DFT results

According to PET-MAD-S 1.6 (machine-learned potential), ordered Sr$_{0.5}$Ca$_{0.5}$Cu (Fm$\bar{3}$m) has a unit cell volume of 387.1 Å³, a number of atoms in the cell of 16 and a volume per atom of 24.19 Å³. At the r2SCAN+rVV10 level, Cs$_2$KPb$_2$Cl$_7$ (I4/mmm) shows a conventional cell volume of 873.8 Å³ and a number of atoms in the cell of 24. According to r2SCAN, orthorhombic Zn₂CsAsH₂ (Cmcm) has a conventional cell volume of 539.5 Å³, a number of atoms in the cell of 24 and a volume per atom of 22.48 Å³. At the PET-OMAD-S (machine-learned potential) level, Cu$_2$AgIn$_2$Sn (P$\bar{4}$m2) shows a unit-cell volume (Z = 1) of 117.5 Å³. At the r2SCAN level, BaMg5Sb4 (P-3m1) shows a conventional cell volume of 586.6 Å³ and a number of formula units Z of 2. According to HSE06, LuTiSi (P4/nmm) has a unit-cell volume (6 atoms) of 117.3 Å³. At the LDA level, β′-CuZn shows a volume of the unit cell (Z = 1) of 24.01 Å³. At the r2SCAN+U level, Ag$_2$NiGaF$_7$ (Imma) shows a unit cell volume (Z = 4) of 570.7 Å³. At the HSE06 level, PbGeO3 (Pm-3m) shows a unit cell volume (Z = 1) of 56.30 Å³. According to r2SCAN, AlInGaPSb$_2$ (C222$_1$) has a unit cell volume (24 atoms) of 666.2 Å³. According to r2SCAN, Li$_3$MgNCl$_2$ (R3m) has a unit cell volume (hexagonal axes, 21 atoms) of 307.2 Å³. According to PET-OMat-S (machine-learned potential), Al$_2$In$_2$P$_3$Sb (Pmm2) has a unit cell volume of 204.3 Å³ and a number of atoms in the cell of 8.